Computed values

1. Sr3CaSn4O12 (Pm), n-type conduction: HSE06+SOC maximum S²σ/τ at 300 K 2.5 ×10¹⁰ W/(m K² s), maximum S²σ/τ at 600 K 6.9 ×10¹⁰ W/(m K² s), maximum S²σ/τ at 900 K 13 ×10¹⁰ W/(m K² s)
2. Y2ScZn3 (P-3m1): DFT-r2SCAN partial DOS of Y 4d states at EF per eV and Y atom 1.25, partial DOS of Sc 3d states at EF per eV and Sc atom 1.33, partial DOS of Zn 3d states at EF per eV and Zn atom 0.020
3. Ba2AgZn5 (Cmcm): DFT-r2SCAN density of states at the Fermi level 0.55 per eV per atom
4. Mg2SiO4 (P-3m1): HSE06+BSE binding energy of the lowest zero-momentum exciton 0.769 eV, n at 589 nm including e–h interaction 1.724; vs experiment: Mg2SiO4 (forsterite): refractive index = 1.67 (at 589 nm, single value for birefringent crystal)
5. orthorhombic LaAsTe(001)/tetragonal AlGaAs2(001) [zincblende (100)] heterointerface: r²SCAN+rVV10 with HSE06 band edges valence-band offset (LaAsTe minus AlGaAs2) 0.62 eV, conduction-band offset (LaAsTe minus AlGaAs2) -0.68 eV
6. Ta2CuP (P21/m): DFT-r2SCAN density of states at the Fermi level 0.26 per eV per atom
7. ordered Ni3Sn0.25Ge0.75 (P4/mmm): DFT-r2SCAN Bader partial charge averaged over Ni sites -0.10 e, Bader partial charge averaged over Sn sites 0.60 e, Bader partial charge averaged over Ge sites 0.22 e
8. NaLiSe (Pnma): DFT-r2SCAN EFG tensor eigenvalue Vzz for Na 0.39 ×10²¹ V/m², electric field gradient asymmetry η at the sodium nucleus 0.22, Na quadrupolar coupling constant CQ (absolute value) 0.986 MHz, highest nuclear quadrupole resonance frequency of sodium 0.497 MHz, EFG tensor eigenvalue Vzz for Li 0.015 ×10²¹ V/m², electric field gradient asymmetry η at the lithium nucleus 0.23
9. SrRh6As4 (P-6m2): DFT-r2SCAN calculated density 9.58 g/cm^3, energy above the convex hull of competing phases 15 meV/atom, cohesive energy 4.85 eV atom⁻¹, Fermi-level density of states 0.48 per eV per atom
10. GdCo2Si2 (I4/mmm), (101) surface, ending in half a plane of Gd over Co: DFT-r2SCAN surface energy σ 2.17 J/m²
11. gillespite-type CaCrSi4O10: DFT-HSE06 clamped-ion dielectric permittivity ε(∞) 2.61, index of refraction 1.61, birefringence δ 0.015, sub-gap reflectivity R 0.055, electronic polarizability 17.2 Å³ per formula unit
12. Nb5S2 (I4/mmm): r²SCAN+rVV10 ⟨V_Bader⟩(Nb) 16.5 Å3, ⟨V_Bader⟩(S) 18.8 Å3
13. silver dicyanamide (Pnma), +1.5% biaxial strain in the (001) plane: SCAN theoretical direct band gap 4.052 eV
14. Cr3Co2Ga2 (R3m): DFT-r2SCAN formation energy per atom -0.04 eV atom⁻¹
15. RhPb2 (I4/mcm), on the lattice of RhSn2: HISS density of states within about 0.2 eV of the Fermi energy 0.318 states/eV per atom
16. Ca3Sn2O7 (Cmc2_1), at 600 K: DFT-r2SCAN percentage ratio of third-order to harmonic forces under classical thermal sampling 22, four-phonon percentage of the total scattering rate of heat-carrying phonons 15, percentage of lattice thermal conductivity from wave-like tunnelling 32